formula; symmetry; theory; remark; least vertical distance from the electrons' band to the next, near its edge, in HSE06 [eV]
wurtzite zinc oxide; No. 186; HSE06; or more; 3